Simulation summary

compound; symmetry; functional; result
Y2AgZn2 intermetallic; C2/m, no. 12; r2SCAN; "hyperbolic spectral bandwidth Δ(ħω) 0.00 eV; mean imaginary part of the interband dielectric function from 800 to 2500 nm 50"
NiV3(PO4)4; Pm; r2SCAN+U; "electron mass parallel to the b-axis 3.8 m₀; electron effective mass along [100] 3.8 m₀; electron effective mass m_e* along the c direction 48 m₀"
Sr2Te7O16; P1, no. 1; r2SCAN; average volume per atom 17 Å^3/atom
PtAgSbO6; P-31c, no. 163; r2SCAN; ρ 7.94 g/cm3
GdKSiS4; P21/m, no. 11; r2SCAN+U, at the ground state's structure; Ce(III) 5d level depth below E_C (est.) 0.19 eV
barium nickel germanide BaNi2Ge2; Cmcm, no. 63; r2SCAN; density of states at the Fermi level 0.32 per eV per atom
Cs2MgPbS4; I-42m; r2SCAN; average volume per atom 31 Å^3/atom
IrPd3Sn4 intermetallic; Pm, no. 6; r2SCAN; formation energy -0.4 eV/atom